Simulation summary

rhombohedral Ca4Mg3 (R-3, #148), neutral calcium vacancy (VCa) (next to 2 Ca and 6 Mg), Ca-rich case, periodic cell with 28 atoms | DFT-r2SCAN | formation energy E_f 0.84 eV
cubic Ca3AlO (Pm-3m, #221), neutral aluminum vacancy (VAl), Al-rich regime | DFT-r2SCAN | formation energy E_f 1.01 eV